Computed values

Within r2SCAN+SOC, La2Ir4GaPb3 in P-4m2 is found to have a volume of 22.2 A^3/atom.